Computed values

r2SCANh gives Be₈IrS₁₆Zn₇ (P1) a theoretical density of 3.76 g cm⁻³ and an E_compound − E_competing phases of 131 meV per atom.

HSE predicts that BeHgZn2Te2Se2 (P1) has a theoretical density of 6.116 g cm⁻³, a mean nearest-neighbour distance of 2.423 angstrom, a lattice constant a of 5.882 angstrom, a b of 5.900 angstrom, a c-axis length of 7.179 angstrom and a mean distance between the beryllium site and the 4 closest atoms of 2.366 angstrom.

r²SCAN predicts that AgAu₆Ca₂ (P3̄m1) has a theoretical density of 12.2 g cm⁻³.

r²SCAN gives D019 Ti3Ga (P63/mmc) a theoretical density of 5.48 g cm⁻³, an E_compound − E_competing phases of -1 meV per atom, a cohesive energy (E_coh) of 4.57 eV/atom and a D(EF) of 0.60 per eV per atom.

HSE gives Nb₄O₃₂P₈Rb₃Sr (C2/m) a theoretical density of 3.20 g cm⁻³ and an E_compound − E_competing phases of 11 meV per atom.

GGA-PBEsol predicts that CTa₂Zn₃Zr₃ (P6₃/mcm) has a theoretical density of 9.64 g cm⁻³, an E_compound − E_competing phases of 94 meV per atom and a D(EF) of 0.74 per eV per atom.

r2SCAN+rVV10 predicts that AuMnPTi (P4/nmm) has a theoretical density of 9.17 g cm⁻³, an E_compound − E_competing phases of 74 meV per atom, a cohesive energy (E_coh) of 4.71 eV/atom and a D(EF) of 0.38 per eV per atom.

Experiment gives LaAlO3 (pseudocubic perovskite, R-3c) a density of 6.51 g/cm³ (single crystal, 298 K). r²SCAN predicts that lanthanum aluminate (I4̄) has a theoretical density of 5.01 g cm⁻³ and a cohesive energy (E_coh) of 6.59 eV/atom.

r²SCAN predicts that Ni₅Pt₃ (Cmmm) has a theoretical density of 14.5 g cm⁻³.

r²SCAN predicts that B₂Rh₅TcY₂ (I4/mmm) has a theoretical density of 9.15 g cm⁻³, an E_compound − E_competing phases of 112 meV per atom, a cohesive energy (E_coh) of 6.06 eV/atom and a D(EF) of 0.59 per eV per atom.

r2SCAN+rVV10 gives melt-quenched amorphous Bi₀.₅₅Al₀.₂₃Nb₀.₂₂O₁.₇₂ (remark: a learned potential made the glass) a density (d) of 6.710 g cm⁻³, a Young's modulus E of 65.774 GPa, a mean number of nearest neighbours around a cation of 5.216, a mean nearest-neighbour bond distance of 2.128 angstrom and an energy of formation ΔEf of -2.167 eV/atom.

r²SCAN gives Hg₅IrY₆ (Immm) a theoretical density of 9.82 g cm⁻³, an E_compound − E_competing phases of -6 meV per atom, a cohesive energy (E_coh) of 3.49 eV/atom and a D(EF) of 0.56 per eV per atom.